Task: estimate the r²SCAN result for Ir2ThCeP2 (space group P-3m1, trigonal).
Answer: mean atoms-in-molecules (AIM) charge on Ce 1.64 e, mean atoms-in-molecules (AIM) charge on Th 1.95 e, mean atoms-in-molecules (AIM) charge on Ir -1.07 e and mean atoms-in-molecules (AIM) charge on P -0.73 e

Q: What does r²SCAN give for NbRb2Cl6 (space group Fm-3m, cubic)?
A: The density of states within about 0.2 eV of the Fermi energy is 1.185 states/eV per atom.

Task: estimate the r²SCAN result for Sc substituting for Ti in TiS (space group P63/mmc) (1 in 18).
Answer: density of states within about 0.4 eV of the Fermi energy 0.630 states/eV per atom

Task: estimate the r²SCAN+U result for TiPdNi2O6 (space group R3, rhombohedral).
Answer: per-atom electron population of the occupied O(2p) states 5.0 and occupied O 2p band center relative to the valence band maximum -3.43 eV